Crystal; Symmetry; System; Theory; Remark; Unpaired electron count at charge 0; Unpaired electron count at charge -1
Mg3Te2Se; Cc; Li on Mg's site, site 4a at 0 0.07 0; r2SCAN+rVV10 with HSE06 band edges; further charges may be stable; 1; 0.00